Computed values

When BaCaY2Te5 in Cmcm is calculated with r2SCAN+rVV10, the conventional cell volume is 1250 Å³ and the number of formula units Z is 4.

When BaIn2Te in Cmcm, no. 63 is calculated with r2SCAN+rVV10, the conventional cell volume is 577.8 Å³ and the number of formula units Z is 4.

We ran DFT (r2SCAN) on Au2RuMoO6 in P3, no. 143 and found that its conventional cell volume is 1106 Å³, its number of formula units Z is 8 and its volume per atom is 13.82 Å³.

When RbAuS2 in P4/mbm is calculated with DFT (PBEsol), the conventional cell volume is 209.3 Å³ and the number of atoms in the cell is 8.

When zinc-blende GaAs is calculated with DFT (PBEsol), the conventional cell volume (Z = 4) is 181.2 Å³.

When Pb5CdSn2Se8 in Cm, no. 8 is calculated with DFT (PBEsol), the conventional cell volume (Z = 2) is 864.3 Å³ and the volume per atom is 27.01 Å³.

We ran HSEsol on CuPSe in Pnma and found that its conventional cell volume is 226.8 Å³ and its number of formula units Z is 4.

We ran PBE+U on Li2CoGaF7 in Imma, no. 74 and found that its conventional cell volume is 530.6 Å³ and its number of formula units Z is 4.

We ran DFT (PBEsol) on Ta2AuAl in P4/mmm, no. 123 and found that its conventional cell volume (Z = 1) is 66.15 Å³.

We ran DFT (PBEsol) on Ir8GeSi7 in R3, no. 146 and found that its conventional cell volume (hexagonal axes) is 641.9 Å³ and its number of formula units Z is 3.

We ran DFT (PBEsol) on B2 ZrRu in Pm-3m, no. 221 and found that its conventional cell volume is 33.70 Å³ and its number of atoms in the cell is 2.

We ran r2SCAN+rVV10 on Ba2LaO3 in Immm, no. 71 and found that its conventional cell volume is 231.6 Å³ and its number of formula units Z is 2.

We ran DFT (PBEsol) on KLiZnS2 in I-4m2, no. 119 and found that its conventional cell volume (10 atoms) is 199.7 Å³.

When Ti4Ru3Ag in Pmmm is calculated with DFT (r2SCAN), the conventional cell volume is 120.1 Å³, the number of atoms in the cell is 8 and the volume per atom is 15.01 Å³.

We ran DFT (PBEsol) on PdRh3Ni4As2P2 in P1 and found that its conventional cell volume is 299.3 Å³ and its number of atoms in the cell is 24.

When Sr2GaNbO6 in I4/m is calculated with MACE-MPA-0+D3(BJ) (machine-learned potential), the conventional cell volume is 249.8 Å³ and the number of formula units Z is 2.